Sc₃YN₂ in #194, (0001) biaxial strain, ε = -2.4%; SCAN+rVV10; density of states within about 0.4 eV of the Fermi level: 0.669 states/eV per atom